DFT results

## Li2HgSiSe4 (Fmm2)
r²SCAN results
cell volume V: 768.1 Å³
number of formula units Z: 4
volume per atom: 24.00 Å³

## TaNbP2 (Pmm2)
optB88-vdW results
cell volume V: 129.6 Å³
number of formula units Z: 2